Simulation summary

Q: What does r2SCAN meta-GGA give for Ba2SrO3 (Cmcm) (at 3 GPa)?
A: The maximum first-shell bond length around oxygen is 2.770 angstrom and the ΔV/V is -3.505 %.

Q: What does HSE06 hybrid DFT give for orthorhombic YBiO2Se (Cmcm) (-1.2% equibiaxial strain in (100))?
A: The maximum first-shell bond length around oxygen is 2.258 angstrom and the strain component in the direction normal to (100) is 0.648 %.